Computed values

PET-OMat-S (machine-learned potential) gives IrMoO5 (Amm2, #38) a cell volume V of 187.5 Å³, a number of atoms in the cell of 14 and a volume per atom of 13.39 Å³.
AM05 predicts that AgAuPdSn (Pmn2_1, #31) has a cell volume (8 atoms) of 139.4 Å³ and a volume per atom of 17.43 Å³.
DFT-PBEsol gives Ti2AgAl3 (P3m1) a cell volume V (Z = 1) of 98.56 Å³ and a volume per atom of 16.43 Å³.
r2SCAN+rVV10 gives In3Te4 (R-3m, #166) a cell volume V (hexagonal axes) of 650.6 Å³ and a number of formula units Z of 3.
DFT (r2SCAN) predicts that HfIr (P4/mmm) has a unit cell volume (Z = 1) of 34.52 Å³.
DFT (r2SCAN) gives Ta2NbN3 (Ima2, #46) a unit cell volume of 273.8 Å³ and a number of atoms in the cell of 24.
DFT (r2SCAN) predicts that La2Ni4ZnGe3 (P4mm) has a conventional cell volume (Z = 1) of 173.5 Å³.
DFT (LDA) gives Sc2Ru3Ni (R-3m, #166) a cell volume V (hexagonal axes, 18 atoms) of 266.5 Å³ and a volume per atom of 14.80 Å³.